First-principles data

formula & space group & theory & remark & result \\
\hline
β-bismuth ferrite & - & r2SCAN+U & - & volume of the conventional unit cell 240.4 Å³; number of atoms in the cell 20; volume per atom 12.02 Å³ \\
rhenium trioxide & P6/mmm, hexagonal & r2SCAN & - & volume of the conventional unit cell (4 atoms) 41.06 Å³; volume per atom 10.27 Å³ \\
A15 Nb3Sn & Pm-3n & r2SCAN & - & volume of the conventional unit cell (8 atoms) 149.2 Å³ \\
LaZn₂In & Pmma, orthorhombic & PBEsol & - & volume of the conventional unit cell 172.2 Å³; number of formula units Z 2 \\
LaRu₂Al₂B & P4/mmm, tetragonal & r2SCAN & - & volume of the conventional unit cell 100.9 Å³; number of formula units Z 1 \\
Na4H2O2BrCl & Pm & LDA & - & volume of the conventional unit cell 146.1 Å³; number of atoms in the cell 10; volume per atom 14.61 Å³ \\
W₃Se₄Br₄ & P3m1, trigonal & r2SCAN+rVV10 & - & volume of the conventional unit cell (Z = 1) 260.7 Å³; volume per atom 23.70 Å³ \\
Zn₃Sn & R-3m, rhombohedral & GAM & doubtful: it relaxed to a cell whose proportions differ from the given one's by over 8% & volume of the conventional unit cell (hexagonal axes, Z = 3) 231.2 Å³ \\
Ba₂TiMoO₆ & Fm-3m, cubic & vdW-DF2 & - & volume of the conventional unit cell 562.7 Å³; number of atoms in the cell 40 \\
CsIn₂SbAs & Pnma, orthorhombic & r2SCAN+rVV10 & - & volume of the conventional unit cell (Z = 4) 638.0 Å³; volume per atom 31.90 Å³ \\
CoRhAs & P4/nmm, tetragonal & r2SCAN & - & volume of the conventional unit cell 78.42 Å³; number of atoms in the cell 6; volume per atom 13.07 Å³ \\
cobalt & Pm-3n, cubic & PET-OMat-S (machine-learned potential) & - & volume of the conventional unit cell (8 atoms) 88.22 Å³ \\